Calculated properties

Calculations on Sr4Sb2O in P21/m with r2SCAN+rVV10 yield a Sr–O nearest-neighbor distance of 2.29 Å and a Sr–Sb nearest-neighbor distance of 3.23 Å.